Simulation summary

* hexagonal TlZnGd (10-10) surface [P63/mmc, hexagonal], ZnTl-terminated, with 2 Gd beneath: r2SCAN work function 4.5 eV
* orthorhombic Nb2HfB4 (114) surface [Immm, orthorhombic]: r2SCAN work function 3.7 eV